First-principles data

Task: estimate the DFT (r2SCAN) result for CaCu5-type Fe₅Y.
Answer: net spin moment 2.03 μ_B/atom